{"formula": "B2 MnZn", "sg": "Pm-3m", "xc": "SevenNet-0 (machine-learned potential)", "remark": "not the ground state", "cell volume [Å³]": 27.27, "number of atoms in the cell": 2, "volume per atom [Å³]": 13.63}
{"formula": "ZnRh2Ir", "sg": "I-4m2", "xc": "r²SCAN", "cell volume [Å³]": 109.7, "number of formula units Z": 2}
{"formula": "3R-WS2", "sg": "R3m", "xc": "PBE+D3(BJ)", "cell volume (hexagonal axes, 9 atoms) [Å³]": 156.3, "volume per atom [Å³]": 17.36}
{"formula": "NiCoMn2", "sg": "Cmmm", "xc": "GGA-PBEsol", "cell volume (Z = 2) [Å³]": 82.18}
{"formula": "MnBr3", "sg": "R-3c", "xc": "r2SCAN+U", "cell volume (hexagonal axes, 24 atoms) [Å³]": 650.4}
{"formula": "XeCl2", "sg": "I4/mmm", "xc": "SevenNet-0+D3(BJ) (machine-learned potential)", "remark": "doubtful: it relaxed to a cell whose proportions differ from the given one's by over 8%", "cell volume [Å³]": 252.1, "number of atoms in the cell": 6}
{"formula": "orthorhombic HfCaO3", "sg": "Pnma", "xc": "r²SCAN", "cell volume (20 atoms) [Å³]": 253.4}
{"formula": "AlGaIn2N4", "sg": "R3m", "xc": "vdW-DF3-opt2", "cell volume (hexagonal axes) [Å³]": 320.4, "number of formula units Z": 3}